Crystal & Space group & Functional & Remark & Result \\
\hline
CdSiSb$_{2}$ & I$\bar{4}$2d & HSE06 & - & volume of the conventional unit cell 483.3 Å³; number of atoms in the cell 16 \\
Na2Si2Se5 & Cmcm & PET-OMat-S+D3(BJ) (machine-learned potential) & - & unit cell volume 1854 Å³; number of formula units Z 8; volume per atom 25.75 Å³ \\
Pb$_{6}$TlPd & I4/m & r2SCAN & - & volume of the unit cell (32 atoms) 929.9 Å³; volume per atom 29.06 Å³ \\
barium iron niobate & P4/mmm & PET-OMat-S (machine-learned potential) & not the ground state & volume of the unit cell (Z = 1) 139.8 Å³ \\
CaCsSCl & R3m & r2SCAN+rVV10 & - & volume of the unit cell (hexagonal axes, 12 atoms) 363.2 Å³; volume per atom 30.26 Å³ \\
Ce$_{2}$MnN$_{3}$ & Immm, no. 71 & r2SCAN+rVV10 & - & unit cell volume 163.1 Å³; number of atoms in the cell 12 \\
Y2Ir6Ga9 & P6/mmm & r2SCAN & - & volume of the conventional unit cell 304.1 Å³; number of atoms in the cell 17; volume per atom 17.89 Å³ \\
Cd$_{3}$Ca & Pm$\bar{3}$m & MACE-MPA-0 (machine-learned potential) & - & volume of the conventional unit cell 101.4 Å³; number of formula units Z 1; volume per atom 25.35 Å³ \\
Pa$_{2}$LiKS$_{5}$ & I4/mcm & r2SCAN & - & unit-cell volume (36 atoms) 813.6 Å³ \\
NiSrGe$_{2}$ & Cmcm & SevenNet-l3i5 (machine-learned potential) & - & volume of the conventional unit cell (16 atoms) 324.0 Å³ \\
CuAu8 & I4/mmm & r2SCAN & - & conventional cell volume 304.9 Å³; number of formula units Z 2 \\
Li2BaO2 & P-3m1 & PBEsol & - & cell volume 68.15 Å³; number of atoms in the cell 5; volume per atom 13.63 Å³ \\
Al$_{2}$AgLiTe$_{4}$ & I$\bar{4}$ & PBEsol & - & conventional cell volume (Z = 2) 473.2 Å³; volume per atom 29.58 Å³ \\
Pd$_{5}$Fe & Cm & PBEsol & - & cell volume (12 atoms) 170.5 Å³; volume per atom 14.21 Å³ \\
InZn$_{2}$AgS$_{4}$ & I$\bar{4}$2m & r2SCAN & - & cell volume V 350.8 Å³; number of formula units Z 2 \\
Sr3Zn2Sn2 & Immm & r2SCAN & - & conventional cell volume 434.0 Å³; number of atoms in the cell 14 \\
RhLaS$_{3}$ & Pnma & r2SCAN+rVV10 & - & unit cell volume 386.8 Å³; number of formula units Z 4 \\
NbTa$_{2}$TiC$_{4}$ & P$\bar{1}$ & SevenNet-l3i5 (machine-learned potential) & - & unit-cell volume 88.45 Å³; number of atoms in the cell 8 \\
SnAl$_{4}$SiSe$_{2}$ & I$\bar{4}$ & r2SCAN & - & conventional cell volume 400.8 Å³; number of formula units Z 2 \\
GeSi$_{5}$N$_{8}$ & R$\bar{3}$m & GFN1-xTB (tight binding) & - & cell volume V (hexagonal axes) 386.5 Å³; number of formula units Z 3 \\
K2Te & Fm-3m & r2SCAN & - & volume of the conventional unit cell (12 atoms) 547.2 Å³ \\
CoFeO$_{4}$ & Imm2 & r2SCAN & doubtful & conventional cell volume (Z = 4) 207.0 Å³ \\
CoAl$_{7}$MoTa$_{2}$ & Cm & r2SCAN & - & unit cell volume (Z = 2) 330.9 Å³; volume per atom 15.04 Å³ \\
cobalt(III) sulfide & P$\bar{3}$1c & r2SCAN & - & conventional cell volume 297.0 Å³; number of formula units Z 4 \\
SnCoNiS$_{4}$ & P3m1 & r2SCAN+rVV10 & - & unit-cell volume 137.8 Å³; number of atoms in the cell 7 \\
sodium iodate & Pnma & HSE06 & - & volume of the conventional unit cell 304.9 Å³; number of formula units Z 4 \\
ScHgInC2 & P-4m2 & PBEsol & - & cell volume V 87.78 Å³; number of formula units Z 1 \\
Sc2Ir3Si5 & Ibam & r2SCAN & - & cell volume (40 atoms) 629.2 Å³ \\
Ta8Co3Si & P422 & SevenNet-l3i5 (machine-learned potential) & - & unit cell volume (12 atoms) 190.1 Å³; volume per atom 15.84 Å³ \\
thallium indium ditelluride & R3m & r2SCAN+rVV10 & - & unit cell volume (hexagonal axes, 12 atoms) 445.7 Å³ \\
Sr2ZnGa & P21/m & r2SCAN & - & unit cell volume (Z = 2) 248.4 Å³ \\
AlSiCN & P3m1 & r2SCAN & - & unit-cell volume 41.56 Å³; number of formula units Z 1; volume per atom 10.39 Å³ \\